Simulation summary

When V₂Cr₃Si (space group P3m1) is calculated with r²SCAN, the largest atomic moment is 2.22 μB, the magnetisation is 0.40 T and the size of the spin polarisation at Fermi level is 39 %.